Calculated properties

According to r2SCAN, quasi-harmonic to first order, at constant pressure, with the electrons' part, if any, VMoMn2Si2 [P-62m] has a C_p(300 K) from r2SCAN of 133.2 J/(mol K).
According to r2SCAN, quasi-harmonic to first order, at constant pressure, with the electrons' part, if any, Si3PON5 [P1] has a C_p(300 K) from r2SCAN of 134 J/(mol K).
At the r2SCAN, quasi-harmonic to first order, at constant pressure, with the electrons' part, if any level, NiZn2 [Cmcm] shows a C_p(300 K) from r2SCAN of 73.8 J/(mol K).
At the r2SCAN, quasi-harmonic to first order, at constant pressure, with the electrons' part, if any level, Eu2Cu9In8 [R-3m] shows a C_p(300 K) from r2SCAN of 486 J/(mol K).
According to r2SCAN, quasi-harmonic to first order, at constant pressure, with the electrons' part, if any, Hf3Nb2Ga3 [P6_3/mcm] has a C_p(300 K) from r2SCAN of 193.6 J/(mol K).
At the r2SCAN, quasi-harmonic to first order, at constant pressure, with the electrons' part, if any level, Sc2ZrS5 [C2/m] shows a C_p(300 K) from r2SCAN of 181.6 J/(mol K).
According to r2SCAN, quasi-harmonic to first order, at constant pressure, with the electrons' part, if any, La6Cu7ScO14 [R-3] has a C_p(300 K) from r2SCAN of 585 J/(mol K).
At the r2SCAN, quasi-harmonic to first order, at constant pressure, with the electrons' part, if any level, LiTi4N5 [I4/m] shows a C_p(300 K) from r2SCAN of 186 J/(mol K).
At the r2SCAN, quasi-harmonic to first order, at constant pressure, with the electrons' part, if any level, CaPt3O6 [Immm] shows a C_p(300 K) from r2SCAN of 192 J/(mol K).
According to r2SCAN, quasi-harmonic to first order, at constant pressure, with the electrons' part, if any, MnGeO4 [Pmn21] has a C_p(300 K) from r2SCAN of 103.8 J/(mol K).
According to r2SCAN, quasi-harmonic to first order, at constant pressure, with the electrons' part, if any, Hf3Ni3Sb4 [I-43d] has a C_p(300 K) from r2SCAN of 242 J/(mol K).
At the r2SCAN, quasi-harmonic to first order, at constant pressure, with the electrons' part, if any level, LuZn11 [Pm-3m] shows a C_p(300 K) from r2SCAN of 298 J/(mol K).
At the r2SCAN+rVV10, quasi-harmonic to first order, at constant pressure, with the electrons' part, if any level, anti-Th3P4-type La4Bi3 shows a C_p(300 K) from r2SCAN of 179.2 J/(mol K).
According to r2SCAN, quasi-harmonic to first order, at constant pressure, with the electrons' part, if any, Fe5GaGe2 [I4/mmm] has a C_p(300 K) from r2SCAN of 193.6 J/(mol K).
According to r2SCAN, quasi-harmonic to first order, at constant pressure, with the electrons' part, if any, ZrNbN [P4/nmm] has a C_p(300 K) from r2SCAN of 64.5 J/(mol K).
At the r2SCAN, quasi-harmonic to first order, at constant pressure, with the electrons' part, if any level, YB4 [P4/mbm] shows a C_p(300 K) from r2SCAN of 73.0 J/(mol K).
According to r2SCAN, quasi-harmonic to first order, at constant pressure, with the electrons' part, if any, Hf2Se3 [Cc] has a C_p(300 K) from r2SCAN of 122.0 J/(mol K).
At the r2SCAN, quasi-harmonic to first order, at constant pressure, with the electrons' part, if any level, MoGe2 [Pnma] shows a C_p(300 K) from r2SCAN of 69.9 J/(mol K).
At the r2SCAN, quasi-harmonic to first order, at constant pressure, with the electrons' part, if any level, orthorhombic PdSi shows a C_p(300 K) from r2SCAN of 46.6 J/(mol K).
According to r2SCAN+rVV10, quasi-harmonic to first order, at constant pressure, with the electrons' part, if any, ordered K1.5Na1.5Bi [P-3m1] has a C_p(300 K) from r2SCAN of 100.8 J/(mol K).
According to r2SCAN, quasi-harmonic to first order, at constant pressure, with the electrons' part, if any, alpha-MnS has a C_p(300 K) from r2SCAN of 47.8 J/(mol K). As measured, MnS (Fm-3m) has a heat capacity of 50 J/(mol K) (α, 298.15 K).
At the r2SCAN, quasi-harmonic to first order, at constant pressure, with the electrons' part, if any level, NaV3O6 [P6_3/m] shows a C_p(300 K) from r2SCAN of 199 J/(mol K).
At the r2SCAN, quasi-harmonic to first order, at constant pressure, with the electrons' part, if any level, HfZr2C2 [C2/m] shows a C_p(300 K) from r2SCAN of 101.5 J/(mol K).
According to r2SCAN, quasi-harmonic to first order, at constant pressure, with the electrons' part, if any, VP2 [C2/m] has a C_p(300 K) from r2SCAN of 63.3 J/(mol K).